crystal, symmetry, theory, result
C14H16CdN2O6S, C2/c, r2SCAN+rVV10, hole mass 3° off the c-axis 2.7 m₀; hole eff. mass (3° from bc-plane normal) 8.1 m₀; hole eff. mass (b direction) 9.0 m₀
AcAgSeS, R-3m, r2SCAN+rVV10, mh (∥ ab) 1.6 m₀; hole mass parallel to the c-axis 1.6 m₀
AgPaRbTe3, #11, r2SCAN+rVV10, effective hole mass mh parallel to [101] 36 m₀
BiCdInS4, #74, r2SCAN+rVV10, hole mass parallel to the c-axis 1.1 m₀; hole mass along the a-axis 1.3 m₀; hole eff. mass (b direction) 1.7 m₀